First-principles data

When B4 Mn1 Sm1 (space group Pbam, no. 55) is calculated with r²SCAN, the largest spin moment within a sphere without 4f moments is 2.42 μB and the best other order less best altermagnet is -3.7 meV per magnetic atom. We ran r²SCAN+rVV10 with HSE06 band edges on a vanadium substitutional on Ge in Ge1 Hg2 O4 (space group Fddd, no. 70) (in equilibrium with the host's decomposition products) and found that its formation energy with Fermi level at valence band top (charge +1) is -1.79 eV. We ran HSE06 on Au1 Cu1 Ge2 La2 (space group P$\bar{6}$m2, no. 187) and found that its lowest optical phonon at the zone centre (negative if imaginary) is -47.62 cm⁻¹. We ran r²SCAN+rVV10 on YSe(100) [Fm$\bar{3}$m] deposited on AgBr(100) [Fm$\bar{3}$m] (remark: this method failed a lab check: work of separation) and found that its work of separation is 0.97 J/m². When Ba2Cu2TeSF2 (space group P4mm) is calculated with r²SCAN shifted to the HSE06 gap, the refractive index at 589 nm (across c) is 2.57 and the refractive index at 589 nm (along c) is 2.38. We ran PBEsol on Pt4AuNi5 (space group P4/mmm) and found that its formation energy is -0.06 eV/atom. When As2 Zr3 (space group Pnma, no. 62) is calculated with r²SCAN, the mean Bader charge (Zr) is 1.21 e and the mean Bader charge (As) is -1.81 e. We ran HSE06 on neodymium(III) oxide (space group P$\bar{3}$m1, no. 164) and found that its density is 7.25 g/cm³ and its energy above competing phases is 27 meV/atom. As measured, Nd2O3 (P-3m1) has a density of 7.31 g/cm³.